LaPtGe2 (space group Immm) by r2SCAN meta-GGA → small-sphere absorption in water over the 400–700 nm range 13 μm²/μm³, small-sphere absorption in water over the 700–1350 nm range 5.8 μm²/μm³
Y-Pt-Zn compound YPt4Zn8 (space group I4/mmm, #139) by r2SCAN meta-GGA → small-sphere absorption in water over the 400–700 nm range 27 μm²/μm³, small-sphere absorption in water over the 700–1350 nm range 3.9 μm²/μm³